Simulation summary

SevenNet-0 (machine-learned potential) predicts that orthorhombic Ca2Hf3Ir4Zr in C222 has a unit cell volume of 445.9 Å³ and a number of formula units Z of 2.
DFT (PBEsol) gives tetragonal AgAu11In2Sn2 in I4/mmm a cell volume V (Z = 2) of 581.6 Å³.
r2SCAN meta-GGA gives AuCuSe in Cmcm a volume of the unit cell of 243.4 Å³ and a number of atoms in the cell of 12.
r2SCAN+rVV10 gives triclinic C22H18CuLu2N2O18 in P-1 a unit cell volume of 623.7 Å³ and a number of atoms in the cell of 63.
DFT (PBE) gives Co3PdGe4 in Pm a cell volume V of 113.6 Å³ and a number of formula units Z of 1.
DFT (PBEsol) gives Ta3Ru2Ga in P4/mmm a volume of the unit cell (Z = 1) of 95.14 Å³ and a volume per atom of 15.86 Å³.
DFT (PBEsol) gives triclinic BiF12Li2Sb in P-1 a cell volume V (Z = 1) of 211.4 Å³.
CHGNet 0.3.0 (machine-learned potential) gives orthorhombic Ge4NbTi in F222 a cell volume V (Z = 4) of 393.2 Å³.
MACE-MPA-0 (machine-learned potential) predicts that tetragonal STa in I41md has a unit cell volume (Z = 4) of 121.7 Å³.
r2SCAN meta-GGA predicts that orthorhombic TiYZr in Pmmn has a unit-cell volume of 144.7 Å³, a number of atoms in the cell of 6 and a volume per atom of 24.12 Å³.
DFT-LDA gives trigonal Al2CaSiSn in P3m1 a conventional cell volume (Z = 1) of 111.9 Å³.
DFT (PBEsol) predicts that monoclinic DyNbO4 in C2/c has a volume of the conventional unit cell of 291.2 Å³ and a number of atoms in the cell of 24.
DFT (PBEsol) gives In2O3 in Pnma a cell volume V of 237.4 Å³ and a number of atoms in the cell of 20.
r2SCAN meta-GGA predicts that tetragonal AlAs2Ga2P in I-4m2 has a cell volume V (12 atoms) of 263.1 Å³.
SevenNet-0 (machine-learned potential) predicts that alpha-MgO4S has a unit cell volume (Z = 4) of 298.7 Å³.
r2SCAN+rVV10 gives monoclinic AuCl4Tl in C2/c a unit cell volume of 649.2 Å³ and a number of formula units Z of 4.
r2SCAN meta-GGA predicts that half-Heusler BiCuMg in F-43m has a volume of the conventional unit cell of 257.3 Å³, a number of atoms in the cell of 12 and a volume per atom of 21.44 Å³.
r2SCAN meta-GGA gives ZrMn3Rh4Ga2 in R-3m a cell volume (hexagonal axes, Z = 3) of 439.2 Å³.
PBEsol+D3(BJ) gives rhombohedral AsGaInSb in R3m a unit-cell volume (hexagonal axes) of 329.8 Å³, a number of formula units Z of 3 and a volume per atom of 27.49 Å³.
r2SCAN+rVV10 predicts that tetragonal Al3As2GaSb2 in P-4m2 has a volume of the unit cell of 410.2 Å³ and a number of formula units Z of 2.
HSEsol predicts that tetragonal GeMn4Sn3Sr4 in I4mm (remark: not the ground state; doubtful) has a cell volume of 655.1 Å³ and a number of formula units Z of 2.
r2SCAN meta-GGA gives SrAlSiH in P3m1 a volume of the unit cell of 76.57 Å³ and a number of formula units Z of 1.
r2SCAN meta-GGA predicts that orthorhombic AsP2Sc3 in Pnma has a volume of the conventional unit cell of 464.9 Å³ and a number of atoms in the cell of 24.
r2SCAN meta-GGA predicts that orthorhombic Al2Fe4HTaTi in Pmmm has a conventional cell volume (Z = 1) of 101.3 Å³.